First-principles data

formula, space group, theory, result
Au3Ag4, C2/m, r2SCAN+rVV10, unit cell volume (Z = 2) 244.2 Å³
BaSb2O6, P4/mmm, r²SCAN, unit-cell volume 125.8 Å³; number of atoms in the cell 9